Compound; Symmetry; Functional; Remark; Result
Cu5V2O10; C2/m, No. 12; r²SCAN; -; "cell volume V 583.8 Å³; number of atoms in the cell 34"
LaRuGa2; Pnma, No. 62; r²SCAN; -; "unit cell volume 318.1 Å³; number of formula units Z 4"
Ba6Y2Fe4O15; P2/c, No. 13; r2SCAN+U; -; "cell volume (Z = 2) 889.9 Å³; volume per atom 16.48 Å³"
CoCu2Sn; P-6m2, No. 187; LDA; not the ground state; "cell volume V 59.22 Å³; number of formula units Z 1; volume per atom 14.81 Å³"